Calculated properties

LiMgIr4Sn4 (Pmm2), (1+1) SL by HSE06 => mean density of states in a window of roughly ±0.4 eV centred on E_F 0.314 states/eV per atom
Mg2Hg2Se3Te (P3m1), +2% biaxial strain in the (0001) plane by vdW-DF3-opt1 => wavenumber of the lowest-lying optical phonon at the Brillouin zone centre (negative if imaginary) 17.28 cm⁻¹
Ba(N3)Cl (P2_1/m) by HSE06 => calculated E_gap 5.36 eV
Rb3La3USe8 (R-3m) by r²SCAN+rVV10 => E_hull 23 meV atom⁻¹, cohesive energy 4.82 eV/atom, density 4.84 g cm⁻³, ΔE_f with SOC -1.964 eV/atom
silica (SiO2) (C2/c) by r²SCAN => electron effective mass 0.55 m_e; vs experimental value: SiO2 (amorphous): electron mass = 0.5 m_e (film, tunnelling effective mass, thermally grown thin oxide, Fowler-Nordheim tunnelling)
SeO2 (P212121) by r²SCAN+rVV10 => ΔE_f -0.73 eV/atom; vs experimental value: SeO2 (P42/mbc): formation enthalpy = -236.1 kJ/mol (298 K)
Sb2STe2 (R-3m) by TM (remark: doubtful: the gap is so narrow that the bands may be crossed or inverted) => calculated min. direct gap 0.123 eV
Mn5O9F (P1) by HSE06 => calculated direct band gap 2.31 eV